Simulation summary

DFT (r2SCAN) predicts that a dilute P impurity in hexagonal niobium disilicide has a dilute heat of solution of P of -0.45 eV, a solution energy of P at the solubility limit of 0.46 eV, a change in crystal volume on incorporating a single phosphorus impurity of -1.3 Å³ and a solution enthalpy difference (at saturation minus from the element) of 0.91 eV.